| formula | functional | hole mass (harmonic mean over directions) [m_e] | shear modulus (Hill average) [GPa] | Young's modulus (Hill average) [GPa] | elastic constant C11 [GPa] | elastic constant C12 [GPa] | experiment |
|---|---|---|---|---|---|---|---|
| wurtzite CuCl | DFT-PBEsol | 0.805 | 10.84 | 30.72 | 72.48 | 53.98 | CuCl (F-43m): hole mass 2.01 m_e (from emission band temperature shift, exciton-electron collision emission), shear modulus 8.9 GPa, Young's modulus 24.8 GPa |